BaScIO6 in P312 | r2SCAN | calculated bandgap 3.2 eV
Sc2Rh4Cu2B in I4/mmm | HSE06 | calculated bandgap 0.0 eV
Mg2CrSbO6 in P2_1/m | r²SCAN+U | calculated bandgap 2.4 eV
LiBSe2 in I-42d, uniaxially strained by -1.5% along [001], zero transverse strain | HSE06 | calculated bandgap 2.7 eV
CsRbOsF6 in P312 | HSE06 | calculated bandgap 2.3 eV
Ba5Ga5Sn in P-6m2, biaxially strained by +1.2% in the (0001) plane | HSEsol+SOC | calculated bandgap 0.0 eV
Rb2CdThO4 in P2/m | HSE06 | calculated bandgap 3.6 eV
La2W2N5H in Amm2 | r2SCAN | calculated bandgap 0.0 eV
Ca2RhF8 in C2/m | HSE06 | calculated bandgap 2.2 eV
KNaZnCl4 in P21/m | HSE06 | calculated bandgap 6.0 eV
Pb4SnS4Se in R-3m, +1% biaxial strain in the (0001) plane | r²SCAN+rVV10+SOC | calculated bandgap 0.0 eV
TlTaSe3 in Pnma | HSE06 | calculated bandgap 0.6 eV
Ba2RuRhSi2 in P-4m2 | r²SCAN+rVV10 | calculated bandgap 0.0 eV
Cs3Np2OCl10 in I4/mmm | HSE06 | calculated bandgap 1.1 eV
InP, +3.6% shear deformation between [110] and [001] | DD-RSH-CAM | calculated bandgap 1.2 eV [measured: unstrained InP (cubic (-43m), F-43m): band gap = 1.35 eV]
LaHCl2 in R3m | HSE06 | calculated bandgap 5.6 eV
C2H14F4N2O2V in P-1 | r²SCAN+U+rVV10 | calculated bandgap 2.6 eV
Sn5C in I-4m2 | optB88-vdW | calculated bandgap 0.0 eV
RbK2LiPb4 in Cmcm | HSE06 | calculated bandgap 0.4 eV
PbSnI4 in C2/m | HSE06 | calculated bandgap 2.5 eV
Li3Rh2PaS6 in C2/m | HSE06 | calculated bandgap 0.0 eV
Lu3BiMo2O12 in C2 | r²SCAN+U | calculated bandgap 2.4 eV
Ba2ScTiO6 in Fm-3m | LDA | calculated bandgap 0.0 eV
LaInO3 in R-3c | HSE06 | calculated bandgap 4.5 eV